Simulation summary

Compound & Space group & Functional & Net moment per formula unit [μB] \\
\hline
Cr3Ti5O16 & Cm & r2SCAN+U & 6.0 \\
Li5P3V & No. 44 & r²SCAN & 1.00 \\